DFT results

CsCl-type PbSe
functional: rSCAN
cell volume: 52.84 Å³
number of atoms in the cell: 2
volume per atom: 26.42 Å³

TaZrCN (P3m1, No. 156)
functional: MACE-MPA-0 (machine-learned potential)
cell volume: 46.91 Å³
number of formula units Z: 1
volume per atom: 11.73 Å³

AlGa3Sb4 (P3m1, No. 156)
functional: PET-MAD-S 1.6 (machine-learned potential)
cell volume: 232.6 Å³
number of atoms in the cell: 8
volume per atom: 29.07 Å³

γ-Ge3N4
functional: GGA-PBE
cell volume (Z = 8): 574.2 Å³